Calculated properties

We ran r2SCAN meta-GGA on trigonal Ca2Cu7Al12 in No. 147 and found that its unscreened Drude plasma frequency ħω_p is 4.71 eV, its minimum principal-axis bare plasma energy ħω_p,min is 4.22 eV, its energy of the lowest plasmon mode is 14.61 eV, its quasi-static Q_LSPR (−ε_1/ε_2) at 633 nm is 0.30, its solar absorptance at zero transmittance is 30 % and its fraction of daylight transmitted by a 10-nm-thick film is 16 %.
We ran r2SCAN meta-GGA on trigonal BaMgZn2Ge2 in No. 164 and found that its unscreened Drude plasma frequency ħω_p is 2.25 eV, its minimum principal-axis bare plasma energy ħω_p,min is 1.70 eV, its energy of the lowest plasmon mode is 12.07 eV, its solar absorptance at zero transmittance is 50 %, its fraction of daylight transmitted by a 10-nm-thick film is 17 % and its hyperbolic bandwidth is 0.00 eV.
When tetragonal Ti3MnFe4 in No. 123 is calculated with r2SCAN meta-GGA, the unscreened Drude plasma frequency ħω_p is 3.96 eV, the minimum principal-axis bare plasma energy ħω_p,min is 3.31 eV, the energy of the lowest plasmon mode is 15.04 eV, the solar absorptance at zero transmittance is 43 %, the fraction of daylight transmitted by a 10-nm-thick film is 26 % and the hyperbolic bandwidth is 0.00 eV.
We ran r2SCAN meta-GGA on Ba2GeSi2 in C2/m and found that its unscreened Drude plasma frequency ħω_p is 2.79 eV, its minimum principal-axis bare plasma energy ħω_p,min is 1.84 eV, its energy of the lowest plasmon mode is 11.14 eV, its solar absorptance at zero transmittance is 54 %, its fraction of daylight transmitted by a 10-nm-thick film is 37 % and its hyperbolic bandwidth is 0.00 eV.
We ran r2SCAN meta-GGA on orthorhombic LaYRhGe in No. 38 and found that its unscreened Drude plasma frequency ħω_p is 2.82 eV, its minimum principal-axis bare plasma energy ħω_p,min is 2.32 eV, its energy of the lowest plasmon mode is 12.36 eV, its solar absorptance at zero transmittance is 51 %, its fraction of daylight transmitted by a 10-nm-thick film is 27 % and its hyperbolic bandwidth is 0.00 eV.
We ran r2SCAN meta-GGA on monoclinic Au3InGe in No. 11 and found that its unscreened Drude plasma frequency ħω_p is 5.42 eV, its minimum principal-axis bare plasma energy ħω_p,min is 4.99 eV, its energy of the lowest plasmon mode is 11.39 eV, its quasi-static Q_LSPR (−ε_1/ε_2) at 633 nm is 0.75, its solar absorptance at zero transmittance is 28 % and its fraction of daylight transmitted by a 10-nm-thick film is 21 %.
We ran r2SCAN meta-GGA on orthorhombic Ho2Ni2In in No. 65 and found that its unscreened Drude plasma frequency ħω_p is 4.50 eV, its minimum principal-axis bare plasma energy ħω_p,min is 2.77 eV, its energy of the lowest plasmon mode is 12.76 eV, its quasi-static Q_LSPR (−ε_1/ε_2) at 633 nm is 0.39, its solar absorptance at zero transmittance is 40 % and its fraction of daylight transmitted by a 10-nm-thick film is 31 %.
When monoclinic Pb2P3O10 in No. 8 is calculated with r2SCAN meta-GGA, the unscreened Drude plasma frequency ħω_p is 1.47 eV, the minimum principal-axis bare plasma energy ħω_p,min is 1.12 eV, the energy of the lowest plasmon mode is 23.75 eV, the solar absorptance at zero transmittance is 88 %, the fraction of daylight transmitted by a 10-nm-thick film is 90 % and the hyperbolic bandwidth is 0.07 eV.
We ran r2SCAN meta-GGA on rhombohedral Ta4Nb3 in No. 166 and found that its unscreened Drude plasma frequency ħω_p is 7.89 eV, its quasi-static Q_LSPR (−ε_1/ε_2) at 633 nm is 0.25, its solar absorptance at zero transmittance is 32 %, its fraction of daylight transmitted by a 10-nm-thick film is 34 % and its average interband ε₂ between 800 and 2500 nm is 9.5.
When orthorhombic Ni3Cu3In2 in No. 47 is calculated with r2SCAN meta-GGA, the unscreened Drude plasma frequency ħω_p is 5.15 eV, the minimum principal-axis bare plasma energy ħω_p,min is 4.09 eV, the energy of the lowest plasmon mode is 13.26 eV, the quasi-static Q_LSPR (−ε_1/ε_2) at 633 nm is 0.25, the solar absorptance at zero transmittance is 35 % and the fraction of daylight transmitted by a 10-nm-thick film is 27 %.
When orthorhombic Hf2Ni2Al in No. 65 is calculated with r2SCAN meta-GGA, the unscreened Drude plasma frequency ħω_p is 4.67 eV, the minimum principal-axis bare plasma energy ħω_p,min is 3.28 eV, the energy of the lowest plasmon mode is 16.10 eV, the quasi-static Q_LSPR (−ε_1/ε_2) at 633 nm is 0.01, the solar absorptance at zero transmittance is 41 % and the fraction of daylight transmitted by a 10-nm-thick film is 27 %.
We ran r2SCAN meta-GGA on orthorhombic Nb12Sn3As in No. 47 and found that its unscreened Drude plasma frequency ħω_p is 2.81 eV, its minimum principal-axis bare plasma energy ħω_p,min is 2.74 eV, its energy of the lowest plasmon mode is 19.52 eV, its solar absorptance at zero transmittance is 40 %, its fraction of daylight transmitted by a 10-nm-thick film is 17 % and its hyperbolic bandwidth is 0.00 eV.
We ran r2SCAN+rVV10 on La4As2PS in P2/m and found that its unscreened Drude plasma frequency ħω_p is 3.36 eV, its energy of the lowest plasmon mode is 1.06 eV, its extent of the optically clear region above the plasmon energy is 0.37 eV, its solar absorptance at zero transmittance is 67 %, its fraction of daylight transmitted by a 10-nm-thick film is 50 % and its hyperbolic bandwidth is 0.00 eV.
We ran r2SCAN meta-GGA on VIr in Cmcm and found that its unscreened Drude plasma frequency ħω_p is 1.86 eV, its minimum principal-axis bare plasma energy ħω_p,min is 1.43 eV, its energy of the lowest plasmon mode is 14.11 eV, its solar absorptance at zero transmittance is 37 %, its fraction of daylight transmitted by a 10-nm-thick film is 8 % and its hyperbolic bandwidth is 0.00 eV.
We ran r2SCAN meta-GGA on La2Ru2Ge in C2/c and found that its unscreened Drude plasma frequency ħω_p is 1.55 eV, its minimum principal-axis bare plasma energy ħω_p,min is 1.49 eV, its energy of the lowest plasmon mode is 12.42 eV, its solar absorptance at zero transmittance is 42 %, its fraction of daylight transmitted by a 10-nm-thick film is 16 % and its hyperbolic bandwidth is 0.00 eV.
When monoclinic HfZr4Ru in No. 12 is calculated with r2SCAN meta-GGA, the unscreened Drude plasma frequency ħω_p is 3.02 eV, the minimum principal-axis bare plasma energy ħω_p,min is 2.79 eV, the energy of the lowest plasmon mode is 16.75 eV, the solar absorptance at zero transmittance is 40 %, the fraction of daylight transmitted by a 10-nm-thick film is 19 % and the hyperbolic bandwidth is 0.00 eV.